DFT results

[DFT-r2SCAN] AgAlS₄Sn (No. 82): silver electric field gradient (Vzz) = 4.08 ×10²¹ V/m², η of the EFG at Ag = 0.00, aluminum electric field gradient (Vzz) = 0.81 ×10²¹ V/m², η of the EFG at Al = 0.00, Al quadrupolar coupling constant CQ (absolute value) = 2.89 MHz, maximum aluminum nuclear quadrupole resonance (NQR) frequency = 0.866 MHz
[DFT-r2SCAN] Gd₂Zn₁₇ (No. 166): gadolinium electric field gradient (Vzz) = -0.96 ×10²¹ V/m², η of the EFG at Gd = 0.14, Gd quadrupolar coupling constant CQ (absolute value) = 29.4 MHz, maximum gadolinium nuclear quadrupole resonance (NQR) frequency = 14.8 MHz
[DFT-r2SCAN] In₇Mg₄Zn (No. 164): zinc electric field gradient (Vzz) = -3.75 ×10²¹ V/m², η of the EFG at Zn = 0.00, Zn quadrupolar coupling constant CQ (absolute value) = 11.1 MHz, maximum zinc nuclear quadrupole resonance (NQR) frequency = 3.32 MHz
[r2SCAN+rVV10] La₄PSeTe₂ (No. 10): phosphorus electric field gradient (Vzz) = 0.26 ×10²¹ V/m², η of the EFG at P = 0.97, selenium electric field gradient (Vzz) = -0.62 ×10²¹ V/m², η of the EFG at Se = 0.33
[DFT-r2SCAN] Cu₃Ni₄Rh₂ (No. 12): rhodium electric field gradient (Vzz) = -2.08 ×10²¹ V/m², η of the EFG at Rh = 0.44
[r2SCAN+rVV10] ThTl4Po4 (C2/m): thorium electric field gradient (Vzz) = -8.60 ×10²¹ V/m², η of the EFG at Th = 0.78, Th quadrupolar coupling constant CQ (absolute value) = 647 MHz, maximum thorium nuclear quadrupole resonance (NQR) frequency = 177 MHz
[DFT-r2SCAN] KZn13 (Fm-3c): potassium electric field gradient (Vzz) = 0.00 ×10²¹ V/m²
[r2SCAN+rVV10] GdLa₃O (No. 221): lanthanum electric field gradient (Vzz) = -18.8 ×10²¹ V/m², η of the EFG at La = 0.07, La quadrupolar coupling constant CQ (absolute value) = 93.6 MHz, maximum lanthanum nuclear quadrupole resonance (NQR) frequency = 20.0 MHz, oxygen electric field gradient (Vzz) = -0.09 ×10²¹ V/m², η of the EFG at O = 0.00
[DFT-r2SCAN] CoGe₃Y (No. 107): yttrium electric field gradient (Vzz) = 0.27 ×10²¹ V/m², η of the EFG at Y = 0.00, cobalt electric field gradient (Vzz) = -2.66 ×10²¹ V/m², η of the EFG at Co = 0.00, Co quadrupolar coupling constant CQ (absolute value) = 27.0 MHz, maximum cobalt nuclear quadrupole resonance (NQR) frequency = 5.78 MHz
[r2SCAN+U+rVV10] I₄MnRa (No. 141): iodine electric field gradient (Vzz) = 22.4 ×10²¹ V/m², η of the EFG at I = 0.57, I quadrupolar coupling constant CQ (absolute value) = 373 MHz, maximum iodine nuclear quadrupole resonance (NQR) frequency = 106 MHz
[DFT-r2SCAN] NaLiRhCl6 (P-31c): sodium electric field gradient (Vzz) = -0.17 ×10²¹ V/m², η of the EFG at Na = 0.00, Na quadrupolar coupling constant CQ (absolute value) = 0.439 MHz, maximum sodium nuclear quadrupole resonance (NQR) frequency = 0.220 MHz, lithium electric field gradient (Vzz) = 0.02 ×10²¹ V/m², rhodium electric field gradient (Vzz) = 7.62 ×10²¹ V/m²
[DFT-r2SCAN] gamma''-NbNi3 (I4/mmm): niobium electric field gradient (Vzz) = -0.31 ×10²¹ V/m², η of the EFG at Nb = 0.00, Nb quadrupolar coupling constant CQ (absolute value) = 2.42 MHz, maximum niobium nuclear quadrupole resonance (NQR) frequency = 0.404 MHz
[DFT-r2SCAN] Co₄Ga₄Y₃ (No. 217): yttrium electric field gradient (Vzz) = -13.5 ×10²¹ V/m², η of the EFG at Y = 0.03, cobalt electric field gradient (Vzz) = -2.46 ×10²¹ V/m², η of the EFG at Co = 0.18, Co quadrupolar coupling constant CQ (absolute value) = 24.9 MHz, maximum cobalt nuclear quadrupole resonance (NQR) frequency = 5.33 MHz
[r2SCAN+U] AcInO₆Pu (No. 163): oxygen electric field gradient (Vzz) = -3.76 ×10²¹ V/m², η of the EFG at O = 0.71, O quadrupolar coupling constant CQ (absolute value) = 2.33 MHz, maximum oxygen nuclear quadrupole resonance (NQR) frequency = 0.646 MHz
[DFT-r2SCAN] Al₃CuLa₃Pd₂ (No. 189): lanthanum electric field gradient (Vzz) = 11.1 ×10²¹ V/m², η of the EFG at La = 0.88, La quadrupolar coupling constant CQ (absolute value) = 55.2 MHz, maximum lanthanum nuclear quadrupole resonance (NQR) frequency = 10.9 MHz, palladium electric field gradient (Vzz) = 15.9 ×10²¹ V/m², η of the EFG at Pd = 0.00
[DFT-r2SCAN] BiMg₆Sn₅ (No. 71): bismuth electric field gradient (Vzz) = -30.9 ×10²¹ V/m², η of the EFG at Bi = 0.76, Bi quadrupolar coupling constant CQ (absolute value) = 315 MHz, maximum bismuth nuclear quadrupole resonance (NQR) frequency = 50.0 MHz